First-principles data

r2SCAN+rVV10 run on PbSnGeBr6 (space group P42nm) finished: distance to the convex hull = 61 meV per atom, cohesive energy = 2.92 eV/atom, D_calc = 4.72 g/cm³, formation enthalpy with spin-orbit coupling = -0.719 eV/atom